Calculations on Cl12Cs4InSb [#123] with r2SCAN+rVV10 yield an in-plane electron effective mass m*ab of 1.2 m₀ and a me*[001] of 2.0 m₀.
With r²SCAN, we obtain for Ti3C2Se [P63/mmc] a D_calc of 5.56 g/cm3, an energy relative to competing phases of 7 meV atom⁻¹, a cohesion energy of 6.43 eV atom⁻¹ and a total density of states (TDOS) at EF of 0.21 per eV per atom.